DFT results

BaZn2GeAl (I4mm) was studied in DFT (PBEsol), where its cell volume (Z = 2) equals 212.6 Å³ and its volume per atom equals 21.26 Å³. CuHg2AlTeS3 (P1) was studied in hybrid DFT (HSE06), where its unit cell volume (8 atoms) equals 192.7 Å³.